Calculated properties

| formula | symmetry | method | result |
|---|---|---|---|
| KPuO3Cl | Cmcm | r2SCAN+U | site moments (Pu) 1.69 μB |
| Ni₂PdCu₃ | R-3m, No. 166 | r²SCAN | site moments (Pd) 0.05 μB |
| NaMgMoF₆ | P-31c, No. 163 | r2SCAN+U | site moments (Mo) 1.76 μB |
| Mn5Si | Amm2 | r²SCAN | site moments (Si) -0.05 μB |
| MgRh₂Sb | Fm-3m, No. 225 | r²SCAN | site moments (Rh) 0.39 μB; site moments (Sb) 0.04 μB |
| Rb3Li2PuF9 | P-3m1 | r2SCAN+U | site moments (Pu) 3.50 μB |
| CsCrSnF6 | Cm | r2SCAN+U | site moments (Cr) 2.34 μB |
| SrMnNpO₅ | P-1, No. 2 | r2SCAN+U | site moments (Mn) 3.93 μB |
| KMnSn3O8 | Cm | r2SCAN+U | site moments (Mn) 3.34 μB |
| Sc₂CoNi | P4/mmm, No. 123 | r²SCAN | site moments (Sc) -0.19 μB; site moments (Co) 1.28 μB; site moments (Ni) 0.23 μB |
| La2YSn2 | P4/mbm | r²SCAN | site moments (La) 0.08 μB; site moments (Y) 0.13 μB |
| Ni₂PtIn | I-4m2, No. 119 | r²SCAN | site moments (Pt) 0.10 μB |
| VCrPt₆ | P4/mmm, No. 123 | r²SCAN | site moments (V) 1.44 μB; site moments (Cr) 3.27 μB |
| NpSe₂I₁₂ | R-3m, No. 166 | r2SCAN+rVV10 | site moments (Np) 3.17 μB |
| Cs₃SrCr₂Br₉ | P-3m1, No. 164 | r2SCAN+U+rVV10 | site moments (Cr) 3.68 μB |
| Na₃GdAt₆ | C2, No. 5 | r2SCAN+rVV10 | site moments (Gd) 7.02 μB |